First-principles data

* BaMo3O10 (space group P2_1/c): r²SCAN high-frequency relative permittivity 4.38, ionic dielectric constant ε_ion 17.7, index of refraction 2.09, birefringence Δn 0.270, sub-bandgap reflectance 0.125, αe 24.5 Å³ per formula unit
* K3V5O14 (space group P31m): HSE06 high-frequency relative permittivity 3.75, index of refraction 1.94, birefringence Δn 0.408, sub-bandgap reflectance 0.102, αe 37.4 Å³ per formula unit